First-principles data

Q: What does r²SCAN+U give for CuSn(BO3)2 [P-1]?
A: The magnetic moment is 0.00 μB/formula unit.

Q: What does r2SCAN give for Mg3TaIr4 [Im-3m]?
A: The magnetic moment is 0.00 μB per formula unit.

Q: What does PBEsol give for VSTe [I212121] (remark: another spin order may be lower)?
A: The total magnetization is 1.00 μB per formula unit.

Q: What does r2SCAN give for YPtAl [Pnma]?
A: The total magnetic moment per formula unit is 0.00 Bohr magnetons.

Q: What does PBE give for Cs2Au2Hg [Ibam, no. 72]?
A: The magnetic moment is 0.00 μB/formula unit.

Q: What does r²SCAN+rVV10 give for Na3MnNp2Te6 [C2/m, no. 12]?
A: The net magnetic moment is 12.0 μB/formula unit.

Q: What does r2SCAN give for NiPt15Si24 [P3m1]?
A: The magnetic moment is 0.00 μB/formula unit.

Q: What does r²SCAN+U give for Li2Mn3GaO8 [C2/m, no. 12]?
A: The net magnetic moment is 0.00 μB per formula unit.

Q: What does PBE+U give for Co2Fe2Ru2O9 [P-3c1]?
A: The net moment per formula unit is 0.00 μB.

Task: estimate the HSE06 result for MgAs2O4 [P42/mbc, no. 135].
Answer: net moment per formula unit 0.00 μB

Task: estimate the r2SCAN result for RbRuF4 [Amm2, no. 38] (remark: the magnetic order is undecided).
Answer: total magnetic moment per formula unit 0.33 μB

Q: What does r²SCAN+rVV10 give for MnIrO4 [Cmmm, no. 65]?
A: The total spin moment is 2.08 μB per formula unit.

Task: estimate the r²SCAN+U result for Bi2MgMnO6 [R3].
Answer: total magnetic moment 0.00 μB per formula unit

Task: estimate the r2SCAN result for TiMnIr2 [Fm-3m, no. 225].
Answer: magnetic moment 4.93 μB/formula unit

Q: What does LDA (VWN)+U give for NaCrO2 [C2/m, no. 12]?
A: The total spin moment is 0.00 μB per formula unit.

Q: What does r2SCAN give for CsCaPO4 [P21/m, no. 11]?
A: The total magnetic moment per formula unit is 0.00 Bohr magnetons.

Q: What does r2SCAN give for Ru3Co4Ni [Pm] (remark: another spin order may be lower)?
A: The total spin moment is 8.32 μB/formula unit.

Q: What does r²SCAN+U give for Li3VF6 [Pna21, no. 33] (remark: the magnetic order is undecided)?
A: The net moment per formula unit is 2.0 μB.

Task: estimate the r²SCAN+rVV10 result for CsEuMgF6 [Imma, no. 74] (remark: the magnetic order is undecided).
Answer: magnetic moment per formula unit 6.00 μB

Task: estimate the rVV10 result for MnB4 [Pnnm, no. 58] (remark: other calculations of this phase find no net moment).
Answer: net moment per formula unit 0.56 μB

Task: estimate the r2SCAN result for CsDyBeTe3 [Cmcm] (remark: 4f moments left out).
Answer: total magnetic moment per formula unit 0.00 μB

Task: estimate the r2SCAN result for BaSn3O4 [P-62c, no. 190].
Answer: total spin moment 0.00 μB/formula unit

Q: What does r²SCAN+rVV10 give for La2SnO [P4/nmm]?
A: The total magnetic moment per formula unit is 0.00 Bohr magnetons.

Q: What does PBEsol give for La3Co2Ga3 [C2/m]?
A: The total magnetic moment is 0.00 μB per formula unit.

Task: estimate the r²SCAN+rVV10 result for Li2TlPdBr6 [P-1].
Answer: total magnetic moment 0.00 μB per formula unit

Q: What does r2SCAN give for Ba3Th3Ni2Zn4Si6 [C2/m]?
A: The total magnetic moment per formula unit is 0.00 μB.

Q: What does r2SCAN give for BaLuTa2N5 [P4/mmm, no. 123]?
A: The total spin moment per formula unit is 0.00 μB.

Q: What does r²SCAN+rVV10 give for KAlMo2O8 [P-3m1, no. 164]?
A: The net magnetic moment is 0.00 μB per formula unit.

Task: estimate the PBEsol result for CeCuSeTe [R-3m] (remark: another spin order may be lower).
Answer: magnetic moment per formula unit 0.91 μB

Task: estimate the PBE result for PtCoPd [I4mm, no. 107] (remark: another spin order may be lower).
Answer: magnetic moment 2.62 μB per formula unit

Task: estimate the r²SCAN+D4 result for AlTe3 [P-3m1].
Answer: total magnetic moment 0.00 μB per formula unit

Q: What does r2SCAN give for MnNi4 [Cmmm]?
A: The magnetic moment is 6.28 μB per formula unit.